Compound	Space group	Method	Result
V4AuGaN2	P-6m2	r2SCAN	magnetic Curie temperature 172 K; TMF 283 K; TCW -630 K; energy span of the magnon dispersion 230 meV
Cu3SiO4	#121	r2SCAN	magnetic Curie temperature 96 K; TMF 111 K; TCW 111 K; energy span of the magnon dispersion 71 meV
NiF4	C2/m	r²SCAN+U+rVV10	magnetic Curie temperature 5.3 K; TMF 14 K; TCW 14 K; energy span of the magnon dispersion 5.7 meV
BaSrGdNbO6	#2	r2SCAN	magnetic Curie temperature 0.41 K; TMF 0.55 K; TCW 0.55 K; energy span of the magnon dispersion 0.066 meV; spin wave stiffness parameter Dsw 0.18 meV Å²; micromagnetic exchange stiffness 0.00 pJ/m
RbReCl6	R-3	r2SCAN	magnetic Curie temperature 192 K; TMF 262 K; TCW 262 K; energy span of the magnon dispersion 129 meV
YNi4Au	F-43m	r2SCAN	magnetic Curie temperature 139 K; TMF 228 K; TCW 228 K; energy span of the magnon dispersion 529 meV
Zr-Mn-Au compound Zr2MnAu	#123	r2SCAN	magnetic Curie temperature 1090 K; TMF 1540 K; TCW 1540 K
CrP4O12	#15	r²SCAN+U	magnetic Curie temperature 30 K; TMF 53 K; TCW 53 K; energy span of the magnon dispersion 22 meV; spin wave stiffness parameter Dsw 51 meV Å²; micromagnetic exchange stiffness 0.19 pJ/m
La5Sn3Se (lanthanum tin selenide)	#193	r2SCAN	magnetic Curie temperature 94 K; TMF 132 K; TCW 132 K; energy span of the magnon dispersion 239 meV
Ni3VSe2S2	#35	r2SCAN	magnetic Curie temperature 233 K; TMF 440 K; TCW 440 K; energy span of the magnon dispersion 444 meV
V-Cr-Sn compound V6CrSn	#200	r2SCAN	magnetic Curie temperature 557 K; TMF 737 K; energy span of the magnon dispersion 446 meV
RhPt2Cu	P4/mmm	r2SCAN	magnetic Curie temperature 523 K; TMF 706 K; TCW 623 K; energy span of the magnon dispersion 909 meV